Calculated properties

P42/mnm NiF2(100) on C2/c GdNbO4(010) was studied in r2SCAN+rVV10 with HSE06 band edges (remark: 4f levels left out), where its valence offset (film less substrate) equals 0.0816 eV and its conduction offset (film less substrate) equals 0.883 eV.
hexagonal MoTe2(0001) on top of MnPS3(001) was studied in r2SCAN+rVV10 with HSE06 band edges, where its valence offset (film less substrate) equals 1.73 eV and its conduction offset (film less substrate) equals -0.0485 eV.
BaZnOS(110) on top of ScVO4(100) was studied in r2SCAN+rVV10 with HSE06 band edges, where its valence offset (film less substrate) equals 2.68 eV and its conduction offset (film less substrate) equals 1.92 eV.
RbTmO2(10-11) on top of Si3Ge(210) [diamond structure (310)] was studied in r2SCAN+rVV10 with HSE06 band edges (remark: 4f levels left out), where its valence offset (film less substrate) equals -3.62 eV and its conduction offset (film less substrate) equals 0.675 eV.